Computed values

Y₃Zn₁₁ (space group Immm) was studied in DFT-r2SCAN, where its conventional cell volume (28 atoms) equals 487.8 Å³ and its volume per atom equals 17.42 Å³.
Zn₂Cd₃S₂Te₃ (space group Imm2) was studied in Stillinger-Weber (force field), where its cell volume (20 atoms) equals 556.9 Å³ and its volume per atom equals 27.84 Å³.